First-principles data

Formula & Space group & Case & experimental value & Functional & Remark & Result \\
\hline
(SBrF$_{2}$)(BF$_{4}$) & P2$_{1}$/m, No. 11 & - & - & r²SCAN+D4 & - & computed band gap E$_{g}$ 4.5 eV \\
ordered AlSb$_{0.5}$P$_{0.5}$ & R-3m, No. 166 & - & - & LDA & - & lowest zone-center optical phonon frequency (negative if imaginary) 112.5 1/cm \\
NaCl-type barium telluride & - & under uniaxial strain of -0.75% in the [110] direction & - & HSEsol & - & computed band gap E$_{g}$ 2.2 eV \\
Cs2NaYH6 & Fm-3m & - & - & GGA-PBE & - & atomic volume 20 Å^3/atom \\
Zn$_{3}$PBi & Pmm2, No. 25 & under biaxial strain of +0.8% in the (001) plane & - & GGA-PBEsol & - & a 3.927 Å; lattice parameter b 4.231 Å; cell length c 6.522 Å; ρ 6.682 g/cc; ⟨d$_{NN}$⟩ 2.513 Å; min. P–1NN distance 2.415 Å \\
Cd3PbO & Pm-3m & - & - & r²SCAN+rVV10 & - & E$_{form}$ -0.2 eV/atom \\
ordered Zr$_{0.5}$Hf$_{0.5}$C & P4/mmm, No. 123 & keeping the ZrTaC$_{2}$ lattice & - & PET-OMat-S (machine-learned potential) & - & G$_{H}$ 189.2 GPa; E$_{VRH}$ 464.7 GPa; elastic stiffness c11 522.2 GPa; elastic stiffness c12 200.0 GPa; elastic stiffness c13 125.9 GPa; elastic stiffness c33 619.2 GPa \\
YbCuBi & P6$_{3}$mc, No. 186 & - & - & GGA-PBE & - & atomic volume 24 Å^3/atom \\
Sc$_{2}$B$_{3}$H & R-3m, No. 166 & - & - & GGA-PBEsol & - & square-wire resistivity ρ (w = 8 nm, T = 300 K) 22.4 uOhm cm \\
AuCu3-type lanthanum tristannide & - & - & formation enthalpy = -60.6 kcal/mol, or -0.657 eV/atom (AuCu3 type) & GGA-PBE & - & E$_{form}$ -0.6 eV/atom \\
YIrSn & Pnma, No. 62 & - & - & r²SCAN & - & ρ 10.43 g/cc; electronic density of states at the Fermi level N(E$_{F}$) 0.44 per eV per atom \\
SrPdSi$_{3}$ & I4mm, No. 107 & - & - & linear response in r²SCAN & - & electron-phonon interaction constant λ 0.57 \\
LiCuMgS2 & P3m1 & - & - & r²SCAN & - & computed band gap E$_{g}$ 1.3 eV \\
ordered AlAs$_{0.75}$P$_{0.25}$ & P-43m, No. 215 & - & - & GGA-PBEsol & - & direction-averaged hole mass m$_{h}$ (harmonic mean) 0.257 m_e; G$_{H}$ 40.92 GPa; E$_{VRH}$ 104.0 GPa; highest zone-center phonon frequency of the computed cell 395.0 1/cm; mixing energy relative to AlAs and AlP in the F-43m structure 5.043 meV/atom; Poisson's ratio ν$_{H}$ in the Hill approximation 0.271 \\
BaSrBi2 & Pmma & - & - & r²SCAN & - & flat-surface solar absorptance 57 %; −ε$_{1}$/ε$_{2}$ at 555 nm 0.00; reflectance at 555 nm 42 %; reflectance contrast between polarisations at 555 nm 37 points; ratio of the second-largest to the largest principal plasma energy 0.13 \\
ScCuAs2 & P4/nmm & - & - & GGA-PBEsol & - & E$_{form}$ -0.8 eV/atom \\
Y$_{2}$CoRuGa & Imm2, No. 44 & - & - & GGA-PBEsol & - & intrinsic resistivity at 300 K 46 uOhm cm \\
BaCa$_{6}$O$_{7}$ & Immm, No. 71 & - & - & a calculation of effective masses (r²SCAN on HSE06's structure, without spin-orbit coupling) & - & smallest principal effective mass of holes 0.26 m_e; VB1–VB2 splitting at the VBM 1.05 eV; closest approach in energy of the next band to the lowest conduction band in the vicinity of the CBM 0.30 eV; minimum energy spacing between the highest and second-highest valence bands near the band edge 0.84 eV \\
HAlO$_{2}$ & - & atomically thin sheet & - & PBE+D4 & - & electron affinity 0.7 eV \\
Au$_{2}$AgSn & P-6m2, No. 187 & - & - & GGA-PBEsol & without LO-TO splitting & ω$_{max}$(Γ) 169 1/cm \\
trinickel aluminide (Ni$_{3}$Al) & Fm-3m, No. 225 & at 6 GPa & - & EAM (force field) & - & lowest zone-center optical phonon frequency (negative if imaginary) 238.5 1/cm \\
Sb3AsSe3 & R3m & +1.2% uniaxial strain along [1-100] & - & r²SCAN+rVV10 & doubtful & direction-averaged hole mass m$_{h}$ (harmonic mean) 0.958 m_e \\
BaIr$_{2}$P$_{2}$ & P3$_{1}$21, No. 152 & - & - & r²SCAN & - & E$_{form}$ -1.0 eV/atom \\
KCrF$_{5}$ & Immm, No. 71 & - & - & r²SCAN+U & - & ρ 3.00 g/cc \\